Simulation summary

Ag(111) on YAlO<sub>3</sub>(001) | r2SCAN+rVV10 (remark: this method failed a lab check: a work of adhesion's change between two substrates) | work of separation: 0.87 J/m² | work of adhesion (at most twice the metal's surface energy): 0.87 J/m² | contact angle: 107 degrees
I-4 ZnIn2Te4(100) on P42/mnm MgF2(110) | r2SCAN+rVV10 | work of separation: 0.134 J/m² | shortest distance across: 2.91 Å | interface dipole: -0.137 eV
film of hexagonal LaCu<sub>2</sub>(0001) on cubic CoSi<sub>2</sub>(111) | r2SCAN+rVV10 | work of separation: 3.04 J/m² | shortest distance across: 2.29 Å | contact potential: -0.889 eV
film of cubic LaPt<sub>2</sub>(100) on B3 BeTe(100), coincidence cell 2 | r2SCAN+rVV10 (remark: this method failed a lab check: work of separation) | work of separation: 2.20 J/m²
I4/mmm Bi2O2Se(103) on Pa-3 PtAs2(110) | r2SCAN+rVV10 | work of separation: 0.822 J/m² | shortest distance across: 1.76 Å | interface dipole: -0.505 eV
film of cubic FeNi<sub>3</sub>(110) on monoclinic TaSe<sub>3</sub>(001) | r2SCAN+rVV10 | work of separation: 2.25 J/m² | shortest distance across: 2.30 Å | contact potential: -1.16 eV
I-42d ZnSnSb2(110) on F-43m ScPdSb(110) | r2SCAN+rVV10 | work of separation: 1.83 J/m² | shortest distance across: 2.68 Å | interface dipole: 0.200 eV
film of trigonal BaMg<sub>2</sub>Sb<sub>2</sub>(0001) on rhombohedral Sb<sub>2</sub>Te<sub>3</sub>(0001), coincidence cell 2 | r2SCAN+rVV10 | work of separation: 0.396 J/m² | shortest distance across: 2.92 Å | interface dipole: -0.0859 eV
Cu(111) on ZrN(001) (rock salt structure) | r2SCAN+rVV10 | work of separation: 2.37 J/m² | work of adhesion (at most twice the metal's surface energy): 2.37 J/m² | contact angle: 74 degrees | spacing: 2.48 Å
Pm-3m TbMg(110) on Pnnm InS(100) | r2SCAN+rVV10 (remark: this method failed a lab check: work of separation) | work of separation: 2.07 J/m²
film of cubic BaSnO<sub>3</sub>(100) on tetragonal InGaSb<sub>2</sub>(001) [zincblende (100)] | r2SCAN+rVV10 | work of separation: 1.06 J/m² | shortest distance across: 1.96 Å
film of cubic CaS(100) on rhombohedral Ba<sub>3</sub>As<sub>2</sub>O<sub>8</sub>(01-12) | r2SCAN+rVV10 | work of separation: 0.68 J/m² | shortest distance across: 2.36 Å | interface dipole: 1.20 eV